Computed values

We ran DFT-r2SCAN on ZnS (P3m1) (-1.5% biaxial strain in the (10-10) plane, other dimensions held) and found that its lowest zone-center optical phonon frequency (negative if imaginary) is 32.96 1/cm.
We ran DFT-r2SCAN on CrCo (Cm) and found that its net magnetization is 1.19 T and its spin polarization ratio at the Fermi level is -16 %.
When W₆Mo₅Fe (P-1) is calculated with DFT-r2SCAN, the electronic density of states N(EF) with SO coupling is 0.41 per eV per atom.
When TiMnRhIr (F-43m) is calculated with r2SCAN + SOC, the spin magnetization is 1.00 T.
We ran DFT-HSE06 on SrCdO₂ (R-3m) and found that its calculated minimum vertical band gap is 3.628 eV.
We ran r2SCAN+rVV10 on Na₂Ag₂HgCl₆ (C2/m) and found that its average QTAIM atomic volume of Na is 8.9 Å^3, its average QTAIM atomic volume of Ag is 19.2 Å^3, its average QTAIM atomic volume of Hg is 19.8 Å^3 and its average QTAIM atomic volume of Cl is 29.0 Å^3.
When GaAlSb₂ (R3m) is calculated with r2SCAN+rVV10, the constant-volume specific heat capacity at 298 K is 0.272 J/g·K.
When Y4CTeSe2 (P2/m) is calculated with DFT-r2SCAN, the partial DOS of Y 4d states at EF per eV and Y atom is 0.55, the partial DOS of C 2p states at EF per eV and C atom is 0.071, the partial DOS of Te 5s states at EF per eV and Te atom is 0.004, the partial DOS of Te 5p states at EF per eV and Te atom is 0.078 and the partial DOS of Se 4p states at EF per eV and Se atom is 0.067.
When CaLaFeVO₆ (P1) is calculated with r2SCAN+U, the largest magnetic moment from the spin density integrated over an atomic sphere is 3.93 Bohr magnetons.
We ran r2SCAN+rVV10 on amorphous Al55Si45 oxide (remark: a learned potential made the glass) and found that its volumetric mass density is 2.65 g/cm³.
We ran DFT-HSE06 on Y₄InS₃ (I4/mmm) and found that its electronic density of states near the Fermi level (within about 0.4 eV) is 0.231 states/eV per atom, its arithmetic mean of the Voigt and Reuss shear moduli is 49.17 GPa, its E_VRH is 122.1 GPa, its C11 is 186.9 GPa, its C12 is 24.22 GPa and its C13 is 22.72 GPa.
We ran DFT-r2SCAN on Ca₃LaTa₄C₂N₆ (R-3m) and found that its spectral bandwidth of optical hyperbolicity is 0.00 eV, its chroma C* is 12, its L* is 69, its CIELAB a* is -3, its b* is 12 and its smallest eigenvalue of the plasma frequency tensor is 3.53 eV.
When Ca₂Pt₃Ge₄ (Cmce) is calculated with DFT-r2SCAN, the ρλ product along the least favorable axis is 25.6 ×10⁻¹⁶ Ω m².
When electrons in the conduction band of trilithium heptaphosphide (P2₁2₁2₁) is calculated with HSE06 + SOC, the thermoelectric power at room temperature and a carrier density of 1e+18 cm⁻³ is -626 uV/K, the thermoelectric power at room temperature and a carrier density of 1e+19 cm⁻³ is -429 uV/K, the thermoelectric power at room temperature and a carrier density of 1e+20 cm⁻³ is -243 uV/K and the thermoelectric power at room temperature and a carrier density of 1e+21 cm⁻³ is -93 uV/K.
We ran DFT-r2SCAN on AgZn₂AlO₄ (I-42m) (remark: signs depend on the cell's orientation) and found that its lattice contribution to the linear electro-optic coefficient r63 is -1.42 pm/V and its lattice contribution to the linear electro-optic coefficient r41 is -0.04 pm/V.
When C₆H₆CdN₄ (P-1) is calculated with r2SCAN+rVV10, the density-of-states mass of conduction electrons is 9.4 m_0, the effective density of states for electrons at room temperature is 7.2e+20 per cm³, the ΔE to next CB is 0.00 eV, the density-of-states mass md* for holes is 14 m_0, the hole effective density of states (Nv) at room temperature is 1.4e+21 per cm³ and the VB1–VB2 splitting is 0.18 eV.
We ran DFT-r2SCAN on LiHoSe₂ (R-3m) (remark: 4f levels left out) and found that its convex hull distance ΔE_hull is 0.0 meV per atom and its crystal density is 5.99 g/cm³.
We ran HSE06 + SOC on electrons in BaSrZrSnO6 (F-43m) and found that its maximum PF/τ at 600 K is 49 ×10¹⁰ W/(m K² s) and its maximum PF/τ at 900 K is 83 ×10¹⁰ W/(m K² s).
When Cs₂NiIrO₆ (P-3m1) is calculated with DFT-HSE06, the maximum absolute local magnetic moment on Ir (atomic-sphere integration) is 1.17 Bohr magnetons and the maximum absolute local magnetic moment on O (atomic-sphere integration) is 0.24 Bohr magnetons.
When Li₄(OH)₃Cl (P2₁/m) is calculated with DFT-r2SCAN, the calculated minimum vertical gap between the valence and conduction bands is 5.38 eV.
When the BAs (110)–CoSi₂ interface is calculated with DFT-r2SCAN, the interfacial energy is 1.49 J/m².
When bismuth on the indium site (BiIn) in BiInS₃ (Pnma) (in the growth that favours it most) is calculated with r2SCAN+rVV10 with HSE06 band edges (remark: further charges may be stable), the defect formation energy of the +2 charge state for EF at the valence band edge is -0.66 eV, the defect formation energy of the +1 charge state for EF at the valence band edge is -0.31 eV and the defect formation energy of the 0 charge state for EF at the valence band edge is 0.28 eV.
When AgPbBr₄ (P2₁/c) is calculated with r2SCAN+rVV10, the centre of gravity of the occupied Br 4p states with respect to the Fermi energy is -2.04 eV.
When Hg₅Zn₂Se₇ (I-4m2) is calculated with PET-OMat-S (machine-learned potential), the lowest zone-center optical phonon frequency (negative if imaginary) is 19.76 1/cm, the mean phonon thermal conductivity κph at a temperature of 300 K is 1.021 W/m·K, the lattice thermal conductivity perpendicular to the c axis at room temperature is 1.187 W/m·K and the orientation-averaged phonon thermal conductivity at room temperature for isotopically pure material is 1.026 W/m·K.
When Ta₂Nb₁₀InSn₃ (Pmmm) is calculated with DFT-r2SCAN, the unscreened plasma energy of the conduction electrons is 3.12 eV, the minimum unscreened plasma energy over polarizations is 3.04 eV, the lowest plasmon excitation energy is 19.19 eV, the opaque-surface solar absorptance α_sol is 40 %, the T_vis of a 10 nm film is 19 % and the spectral width of the hyperbolic regime is 0.00 eV.
When YbNiGe₂ (Immm) is calculated with DFT-r2SCAN, the ρλ product along the least favorable axis is 44.7 ×10⁻¹⁶ Ω m².
We ran r2SCAN with the gap of HSE06, with independent particles on Sr₂LaAl₂NbO₉ (P-3m1) and found that its thin-film extinction coefficient (k) at λ = 193 nm is 1.12 and its thin-film refractive index (n) at λ = 193 nm is 2.22.
We ran DFT-HSE06 on RbLiPu2Br8 (P2/m) and found that its calculated VBM–CBM gap is 3.06 eV.
We ran DFT-HSE06 on Rb₄Y₃ScS₈ (R-3m) and found that its calculated E_gap with SO coupling is 3.04 eV.
We ran DFT-HSE06 on InGaZrSn₄O₁₃ (C2/m) and found that its calculated minimum vertical gap between the valence and conduction bands is 3.35 eV and its crystal density is 6.35 g/cm³.
We ran DFT-r2SCAN on Ba3LaZn4 (P4/mmm) and found that its unscreened plasma energy of the conduction electrons is 3.86 eV, its minimum unscreened plasma energy over polarizations is 2.86 eV, its lowest plasmon excitation energy is 8.72 eV, its LSPR quality factor −ε′/ε″ (λ = 633 nm) is 0.42, its opaque-surface solar absorptance α_sol is 37 % and its T_vis of a 10 nm film is 33 %.
We ran DFT-r2SCAN on LiBiTi2O6 (R3) and found that its effective hole mass parallel to the ab plane is 4.0 m_0 and its c-axis hole mass mh,c is 1.5 m_0.